DFT results

Task: estimate the r²SCAN result for Nd4LiGe4 (space group Pnma).
Answer: mean Bader basin volume (Li) 4.1 Å³, mean Bader basin volume (Nd) 22.7 Å³ and mean Bader basin volume (Ge) 32.7 Å³

Q: What does r²SCAN give for PaFeCsN3 (space group P21/m)?
A: The mean Bader basin volume (Cs) is 36.2 Å³, the mean Bader basin volume (Fe) is 11.4 Å³, the mean Bader basin volume (Pa) is 18.5 Å³ and the mean Bader basin volume (N) is 17.0 Å³.

Q: What does r²SCAN give for ordered Ba0.2Sr0.8Tl (space group P4/mmm)?
A: The mean Bader basin volume (Ba) is 30.9 Å³, the mean Bader basin volume (Sr) is 22.3 Å³ and the mean Bader basin volume (Tl) is 46.2 Å³.

Q: What does r²SCAN give for CdGeO3 perovskite (space group Pnma)?
A: The mean Bader basin volume (Cd) is 12.7 Å³, the mean Bader basin volume (Ge) is 6.1 Å³ and the mean Bader basin volume (O) is 10.8 Å³.